C₅Ta₆ in #151 by DFT (r2SCAN) -> resistivity times mean free path along worst axis 48.8 ×10⁻¹⁶ Ω m²
Ni3Si in I4/mmm by DFT (r2SCAN) -> resistivity times mean free path along worst axis 12.7 ×10⁻¹⁶ Ω m²
Y2Pt4Al3Si in P-4m2 by DFT (r2SCAN) -> resistivity times mean free path along worst axis 55.7 ×10⁻¹⁶ Ω m²
Pd3Bi2As2 in P21/c by DFT (r2SCAN) -> resistivity times mean free path along worst axis 20.8 ×10⁻¹⁶ Ω m²
Hf₂IrMo in #123 by DFT (r2SCAN) -> resistivity times mean free path along worst axis 16.2 ×10⁻¹⁶ Ω m²
Ga₆Ru in #63 by DFT (r2SCAN) -> resistivity times mean free path along worst axis 43.4 ×10⁻¹⁶ Ω m²
In₅MgPd in #123 by DFT (r2SCAN) -> resistivity times mean free path along worst axis 12.5 ×10⁻¹⁶ Ω m²
PdRh₈ in #139 by DFT (r2SCAN) -> resistivity times mean free path along worst axis 4.72 ×10⁻¹⁶ Ω m²
SrCu2AlS4 in I-42m by DFT (r2SCAN) -> resistivity times mean free path along worst axis 344 ×10⁻¹⁶ Ω m²
Mn₃RuTi₄ in #123 by DFT (r2SCAN) -> resistivity times mean free path along worst axis 29.2 ×10⁻¹⁶ Ω m², spin polarisation of current -31 %
ScSe in #187 by DFT (r2SCAN) -> resistivity times mean free path along worst axis 39.8 ×10⁻¹⁶ Ω m², spin polarisation of current 0.0 %
Bi₂GePd₃ in #36 by DFT (r2SCAN) -> resistivity times mean free path along worst axis 37.0 ×10⁻¹⁶ Ω m²
Pd3PtGe4 in Pm by DFT (r2SCAN) -> resistivity times mean free path along worst axis 21.1 ×10⁻¹⁶ Ω m²
Hf6WBi2 in P-62m by DFT (r2SCAN) -> resistivity times mean free path along worst axis 43.3 ×10⁻¹⁶ Ω m²
Cu3SeS in Ama2 by DFT (r2SCAN) -> resistivity times mean free path along worst axis 94.4 ×10⁻¹⁶ Ω m²
Bi₂SbSe₃Y₆ in #12 by r2SCAN+rVV10 -> resistivity times mean free path along worst axis 24.3 ×10⁻¹⁶ Ω m²
HfZrCN in R3m by DFT (r2SCAN) -> resistivity times mean free path along worst axis 11.0 ×10⁻¹⁶ Ω m²
Ga₅Pd₂Y₄ in #10 by DFT (r2SCAN) -> resistivity times mean free path along worst axis 25.5 ×10⁻¹⁶ Ω m²
Ag₆In in #148 by DFT (r2SCAN) -> resistivity times mean free path along worst axis 10.6 ×10⁻¹⁶ Ω m²
Al₆RhRu₅ in #65 by DFT (r2SCAN) -> resistivity times mean free path along worst axis 8.49 ×10⁻¹⁶ Ω m²
Cu₂EuGa₃ in #191 by DFT (r2SCAN) -> resistivity times mean free path along worst axis 16.9 ×10⁻¹⁶ Ω m²
Au₉Mg₁₁Pd₄ in #65 by DFT (r2SCAN) -> resistivity times mean free path along worst axis 17.0 ×10⁻¹⁶ Ω m²
CaHfMg₁₄ in #187 by DFT (r2SCAN) -> resistivity times mean free path along worst axis 21.3 ×10⁻¹⁶ Ω m²
Mo₂NiP₄Ti in #164 by DFT (r2SCAN) -> resistivity times mean free path along worst axis 28.3 ×10⁻¹⁶ Ω m²
Sc₅Se₅Te in #12 by DFT (r2SCAN) -> resistivity times mean free path along worst axis 27.1 ×10⁻¹⁶ Ω m²
GaNPtSr₂ in #11 by DFT (r2SCAN) -> resistivity times mean free path along worst axis 58.9 ×10⁻¹⁶ Ω m²
AlCY in #63 by r2SCAN+rVV10 -> resistivity times mean free path along worst axis 54.8 ×10⁻¹⁶ Ω m²
YCuZn4 in Pmma by DFT (r2SCAN) -> resistivity times mean free path along worst axis 22.6 ×10⁻¹⁶ Ω m²
NiPdRhSn in #119 by DFT (r2SCAN) -> resistivity times mean free path along worst axis 20.2 ×10⁻¹⁶ Ω m²
NiPdTi₂ in #25 by DFT (r2SCAN) -> resistivity times mean free path along worst axis 24.0 ×10⁻¹⁶ Ω m²
CuZn₈Zr₃ in #160 by DFT (r2SCAN) -> resistivity times mean free path along worst axis 49.5 ×10⁻¹⁶ Ω m², spin polarisation of current -26 %
Cu₂I₆Np in #12 by r2SCAN+U+rVV10 -> resistivity times mean free path along worst axis 583 ×10⁻¹⁶ Ω m², spin polarisation of current 87 %